r2SCAN meta-GGA run on CaB2C2 (space group I4/mcm), at 300 K finished: cubic forces at classical thermal displacements percent of harmonic = 12, four phonon percent of heat carrying phonons scattering = 8, tunnelling percent of conductivity = 1
r2SCAN+rVV10 run on BaYAgTe2Se (space group Cmcm), at 600 K finished: cubic forces at classical thermal displacements percent of harmonic = 30, four phonon percent of heat carrying phonons scattering = 15, tunnelling percent of conductivity = 17
r2SCAN meta-GGA run on YSnF₇ (space group P2₁/c, #14), at 600 K finished: cubic forces at classical thermal displacements percent of harmonic = 25, four phonon percent of heat carrying phonons scattering = 22, tunnelling percent of conductivity = 47
r2SCAN+rVV10 run on Cs₆CaS₄ (space group P6₃mc, #186), at 300 K finished: cubic forces at classical thermal displacements percent of harmonic = 27, four phonon percent of heat carrying phonons scattering = 12, tunnelling percent of conductivity = 23
r2SCAN+U run on CaFe₂Si₄O₁₂ (space group C2, #5), at 600 K finished: cubic forces at classical thermal displacements percent of harmonic = 19, four phonon percent of heat carrying phonons scattering = 13, tunnelling percent of conductivity = 25
r2SCAN meta-GGA run on Ca₂Al₂O₅ (space group Fmmm, #69), at 600 K finished: cubic forces at classical thermal displacements percent of harmonic = 20, four phonon percent of heat carrying phonons scattering = 20, tunnelling percent of conductivity = 35
r2SCAN+rVV10 run on BaGdCuTe₃ (space group Cmcm, #63), at 600 K finished: cubic forces at classical thermal displacements percent of harmonic = 30, four phonon percent of heat carrying phonons scattering = 22, tunnelling percent of conductivity = 22
r2SCAN meta-GGA run on scheelite-type SmAsO₄, at 600 K finished: cubic forces at classical thermal displacements percent of harmonic = 20, four phonon percent of heat carrying phonons scattering = 6, tunnelling percent of conductivity = 8
r2SCAN meta-GGA run on Mg₂HfO₄ (space group C2/m, #12), at 600 K finished: cubic forces at classical thermal displacements percent of harmonic = 21, four phonon percent of heat carrying phonons scattering = 16, tunnelling percent of conductivity = 8
r2SCAN+rVV10 run on GaCr₃VTe₈ (space group R3m, #160), at 300 K finished: cubic forces at classical thermal displacements percent of harmonic = 19, four phonon percent of heat carrying phonons scattering = 16, tunnelling percent of conductivity = 7
r2SCAN meta-GGA run on Ti₂O(PO₄)₂ (space group C2/m, #12), at 600 K finished: cubic forces at classical thermal displacements percent of harmonic = 19, four phonon percent of heat carrying phonons scattering = 25, tunnelling percent of conductivity = 34
r2SCAN+rVV10 run on Ca₂Ga₂O₂Se₃ (space group P3̄m1, #164), at 600 K finished: cubic forces at classical thermal displacements percent of harmonic = 27, four phonon percent of heat carrying phonons scattering = 11, tunnelling percent of conductivity = 5